Simulation summary

[r²SCAN, for one domain at 0 K] MgGaSiN3 (Cc): magnitude of d33 along [001] = 5.9 pC/N